Simulation summary

According to r2SCAN, orthorhombic NiW3Hf2Si3 (space group Amm2, orthorhombic) has a volume of the conventional unit cell of 272.2 Å³, a number of atoms in the cell of 18 and a volume per atom of 15.12 Å³.
At the MS1 level, hexagonal GaAs (gallium arsenide) (space group P6_3/mmc, hexagonal) shows a volume of the conventional unit cell of 76.00 Å³ and a number of formula units Z of 2.
According to r2SCAN, rhombohedral V3Fe2CoO8 (space group R-3m, rhombohedral) has a cell volume V (hexagonal axes) of 435.1 Å³, a number of atoms in the cell of 42 and a volume per atom of 10.36 Å³.
At the r2SCAN level, trigonal W2ZrHf3Si6C12 (space group P31m, trigonal) shows a volume of the unit cell of 302.4 Å³ and a number of formula units Z of 1.
According to GFN1-xTB (tight binding), TaPt7 (space group C2/m) has a cell volume V (16 atoms) of 265.5 Å³.
According to PET-OMat-S (machine-learned potential), AuCu2Sn (space group Amm2) has a cell volume of 263.4 Å³, a number of formula units Z of 4 and a volume per atom of 16.46 Å³.
According to LDA, trigonal Sn2PtAuPd (space group P3m1, trigonal) has a cell volume (Z = 1) of 95.04 Å³.
At the PET-OMAD-S (machine-learned potential) level, monoclinic AgW3Ta (space group Cm, monoclinic) shows a unit cell volume (Z = 2) of 161.7 Å³.
According to r2SCAN, rhombohedral Zn4SSe2Te (space group R3m, rhombohedral) has a cell volume (hexagonal axes) of 462.2 Å³, a number of formula units Z of 3 and a volume per atom of 19.26 Å³.
According to PBEsol, Mn4C (space group Pm-3m) (remark: doubtful) has a volume of the unit cell (5 atoms) of 51.38 Å³ and a volume per atom of 10.28 Å³.
According to HSE06, tetragonal Zn2La3 (space group I4/mmm, tetragonal) has a unit cell volume of 295.5 Å³, a number of formula units Z of 2 and a volume per atom of 29.55 Å³.
At the MS2 level, hexagonal SnPtSc (space group P-62m, hexagonal) shows a unit cell volume of 173.1 Å³ and a number of atoms in the cell of 9.
According to r²SCAN+D3, orthorhombic V4KO10 (space group Cmcm, orthorhombic) has a unit cell volume of 781.2 Å³ and a number of formula units Z of 4.
According to optB88-vdW, Al2AsSb (space group R3m) has a cell volume (hexagonal axes) of 322.4 Å³ and a number of atoms in the cell of 12.
At the r²SCAN+rVV10 level, hexagonal Pt3BaKSb3 (space group P-6, hexagonal) shows a volume of the unit cell (8 atoms) of 254.3 Å³.
According to AM05, tetragonal GaCuNi2 (space group P4/mmm, tetragonal) has a conventional cell volume of 44.85 Å³ and a number of formula units Z of 1.
According to r2SCAN, hexagonal Zr9N10 (space group P6_3/mmc, hexagonal) has a volume of the conventional unit cell (Z = 2) of 464.7 Å³ and a volume per atom of 12.23 Å³.
According to r²SCAN+rVV10, monoclinic Pb3O4 (red lead) (space group P2_1/c, monoclinic) has a volume of the unit cell of 256.1 Å³ and a number of formula units Z of 2.
At the PET-MAD-S 1.6+D3(BJ) (machine-learned potential) level, monoclinic Zn3HgBe2S6 (space group C2, monoclinic) shows a unit cell volume of 437.9 Å³, a number of atoms in the cell of 24 and a volume per atom of 18.25 Å³.
At the r2SCAN level, rhombohedral Mg7Se5Te2 (space group R3m, rhombohedral) shows a cell volume V (hexagonal axes, 42 atoms) of 1183 Å³.
According to PET-OMAD-S (machine-learned potential), orthorhombic CsPbBr3 (cesium lead bromide) (space group Amm2, orthorhombic) has a unit cell volume (Z = 4) of 782.8 Å³.
At the PBE level, K2WBr3Cl3 (space group Fmm2) shows a conventional cell volume (36 atoms) of 1084 Å³ and a volume per atom of 30.11 Å³.
According to r2SCAN, orthorhombic Ac3GeS2 (space group Pmma, orthorhombic) has a unit cell volume of 739.4 Å³ and a number of formula units Z of 4.
At the r2SCAN level, monoclinic Rh2ZnO5 (space group Cc, monoclinic) shows a unit cell volume (Z = 4) of 338.6 Å³ and a volume per atom of 10.58 Å³.